Simulation summary

Compound  Space group  Theory  Result
ordered Sr0.5Ca1.5Pt  Pmc21, No. 26  DFT (r2SCAN)  bare intraband plasma frequency ħω_p 2.50 eV; lowest plasmon energy ħω_pl 9.59 eV; localized surface plasmon resonance quality factor −ε_1/ε_2 at 633 nm 0.76; absorptance averaged over the solar spectrum in the opaque limit 43 %; luminous transmittance of a 10 nm thick film 45 %; bandwidth of hyperbolic dispersion 0.00 eV
CaPt2Si2  P4/nmm, No. 129  DFT (r2SCAN)  bare intraband plasma frequency ħω_p 4.95 eV; minimum Drude plasma frequency over polarization directions 2.18 eV; lowest plasmon energy ħω_pl 18.15 eV; localized surface plasmon resonance quality factor −ε_1/ε_2 at 633 nm 0.74; absorptance averaged over the solar spectrum in the opaque limit 34 %; luminous transmittance of a 10 nm thick film 37 %
LaZrSn  P4/nmm  DFT (r2SCAN)  bare intraband plasma frequency ħω_p 2.56 eV; minimum Drude plasma frequency over polarization directions 1.39 eV; lowest plasmon energy ħω_pl 13.38 eV; absorptance averaged over the solar spectrum in the opaque limit 52 %; luminous transmittance of a 10 nm thick film 25 %; bandwidth of hyperbolic dispersion 0.00 eV
Ni5ZnB2  Immm, No. 71  DFT (r2SCAN)  bare intraband plasma frequency ħω_p 4.19 eV; minimum Drude plasma frequency over polarization directions 3.29 eV; lowest plasmon energy ħω_pl 9.42 eV; localized surface plasmon resonance quality factor −ε_1/ε_2 at 633 nm 0.35; absorptance averaged over the solar spectrum in the opaque limit 38 %; luminous transmittance of a 10 nm thick film 29 %
Y2PdGe6  Amm2  DFT (r2SCAN)  bare intraband plasma frequency ħω_p 4.08 eV; minimum Drude plasma frequency over polarization directions 2.40 eV; lowest plasmon energy ħω_pl 15.49 eV; localized surface plasmon resonance quality factor −ε_1/ε_2 at 633 nm 0.14; absorptance averaged over the solar spectrum in the opaque limit 38 %; luminous transmittance of a 10 nm thick film 22 %
RhZnSn4  I4/mcm  DFT (r2SCAN)  bare intraband plasma frequency ħω_p 4.45 eV; minimum Drude plasma frequency over polarization directions 3.54 eV; lowest plasmon energy ħω_pl 13.62 eV; localized surface plasmon resonance quality factor −ε_1/ε_2 at 633 nm 0.03; absorptance averaged over the solar spectrum in the opaque limit 34 %; luminous transmittance of a 10 nm thick film 13 %
BaCu2Zn3  P6/mmm  DFT (r2SCAN)  bare intraband plasma frequency ħω_p 5.72 eV; minimum Drude plasma frequency over polarization directions 4.73 eV; lowest plasmon energy ħω_pl 10.35 eV; localized surface plasmon resonance quality factor −ε_1/ε_2 at 633 nm 0.76; absorptance averaged over the solar spectrum in the opaque limit 28 %; luminous transmittance of a 10 nm thick film 29 %
Rh2BiSb  P-6m2, No. 187  DFT (r2SCAN)  bare intraband plasma frequency ħω_p 6.24 eV; minimum Drude plasma frequency over polarization directions 5.33 eV; lowest plasmon energy ħω_pl 17.10 eV; localized surface plasmon resonance quality factor −ε_1/ε_2 at 633 nm 0.56; absorptance averaged over the solar spectrum in the opaque limit 38 %; luminous transmittance of a 10 nm thick film 36 %
CaAl2Si2  P63/mmc, No. 194  DFT (r2SCAN)  bare intraband plasma frequency ħω_p 2.11 eV; minimum Drude plasma frequency over polarization directions 1.98 eV; lowest plasmon energy ħω_pl 14.57 eV; interband absorption onset energy 0.57 eV; absorptance averaged over the solar spectrum in the opaque limit 58 %; luminous transmittance of a 10 nm thick film 28 %
Ca5Ag3  I4/mcm, No. 140  DFT (r2SCAN)  bare intraband plasma frequency ħω_p 3.31 eV; minimum Drude plasma frequency over polarization directions 3.17 eV; lowest plasmon energy ħω_pl 4.17 eV; extent of the optically clear region above the plasmon energy 0.00 eV; localized surface plasmon resonance quality factor −ε_1/ε_2 at 633 nm 1.8; absorptance averaged over the solar spectrum in the opaque limit 25 %
La3In3AlGe2  P-62m  DFT (r2SCAN)  bare intraband plasma frequency ħω_p 1.97 eV; minimum Drude plasma frequency over polarization directions 1.84 eV; lowest plasmon energy ħω_pl 13.09 eV; absorptance averaged over the solar spectrum in the opaque limit 39 %; luminous transmittance of a 10 nm thick film 17 %; bandwidth of hyperbolic dispersion 0.00 eV
YMg4Ga2  Cmmm  DFT (r2SCAN)  bare intraband plasma frequency ħω_p 5.32 eV; minimum Drude plasma frequency over polarization directions 5.17 eV; lowest plasmon energy ħω_pl 12.70 eV; localized surface plasmon resonance quality factor −ε_1/ε_2 at 633 nm 0.28; absorptance averaged over the solar spectrum in the opaque limit 33 %; luminous transmittance of a 10 nm thick film 18 %